Simulation summary

With DFT-r2SCAN, we obtain for NiIrTe6 [No. 148] a mean Bader basin volume (Ni) of 13.0 Å³, a mean Bader basin volume (Ir) of 20.3 Å³ and a mean Bader basin volume (Te) of 27.3 Å³. Calculations on E-phase TiNiSi with DFT-r2SCAN yield a rms displacement at 298 K (Ti, a) of 0.060 Å, a rms displacement at 298 K (Ti, b) of 0.065 Å, a rms displacement at 298 K (Ti, c) of 0.061 Å, a rms displacement at 298 K (Ni, a) of 0.063 Å, a rms displacement at 298 K (Ni, b) of 0.063 Å and a rms displacement at 298 K (Ni, c) of 0.061 Å. Calculations on V(Te) in HgCd2Te3 [No. 36] (site 4a at 0 0.17 0.37) with DD-RSH-CAM yield a transition level above valence band (+2/0) of 0.68 eV, a transition level below conduction band (+2/0) of 0.71 eV, a transition level above valence band (0/-2) of 1.33 eV and a transition level below conduction band (0/-2) of 0.07 eV. With DFT-r2SCAN, we obtain for Ti5H6 [No. 71] a magnetisation of 0.010 T and a spin polarisation at Fermi level of 3 %. Calculations on Zn20Ge2Si18AsN39 [No. 1] with DFT-r2SCAN yield an energy above competing phases of 47 meV/atom. With DFT-HSE06, we obtain for BaSrF4 [No. 141] an electronic permittivity of 2.16, a refractive index of 1.47, a birefringence of 0.002, a reflectance below the gap of 0.036 and an electronic polarisability of 7.18 Å³ per formula unit. Calculations on Y3ScC2Se2 [No. 156] with optB88-vdW yield a volume of 19.3 Å³ per atom. Calculations on InGa7N8 [No. 8] (at 600 K) with DFT-r2SCAN yield a cubic forces at classical thermal displacements percent of harmonic of 19 and a four phonon percent of heat carrying phonons scattering of 12. With PBEsol+DMFT, we obtain for FeCoNi4 [No. 12] (on the lattice of FePdNi4) a largest lasting moment of a d shell in the paramagnet of 2.543 μB and a largest instantaneous moment of a d shell of 2.768 μB. With DFT-HSE06, we obtain for the (10-11) surface of Mo3N2 [R-3m] (9.8 Å film) (remark: doubtful: it includes the strain energy of another functional's geometry) a surface energy of 2.77 J/m². With DFT-r2SCAN, we obtain for Sc6AgIn5 [No. 10] a field gradient Vzz (Ag) of 1.58 ×10²¹ V/m² and a field gradient's asymmetry (Ag) of 0.23. Calculations on InTaS2 [No. 194] with r²SCAN+rVV10 yield a nearest neighbours (Ta–S) of 2.47 Å and a nearest neighbours (In–S) of 3.27 Å. With DFT-r2SCAN, we obtain for Y12Cr5C15 [No. 189] a net moment of 0.00 μB per atom. Calculations on CaNi4Ga [No. 65] with DFT-r2SCAN yield an elastic constant (C11) of 208 GPa, an elastic constant (C12) of 78.1 GPa, an elastic constant (C13) of 101 GPa, an elastic constant (C22) of 216 GPa, an elastic constant (C23) of 88.1 GPa and an elastic constant (C33) of 269 GPa. With r²SCAN+rVV10, we obtain for antifluorite K2O (111) [No. 225] a surface energy of 0.32 J/m². With HSE06 with spin–orbit coupling, we obtain for free carriers (electrons) in MgHfNi2Bi2 [No. 122] a highest power factor over relaxation time (300 K) of 23 ×10¹⁰ W/(m K² s), a highest power factor over relaxation time (600 K) of 54 ×10¹⁰ W/(m K² s) and a highest power factor over relaxation time (900 K) of 82 ×10¹⁰ W/(m K² s).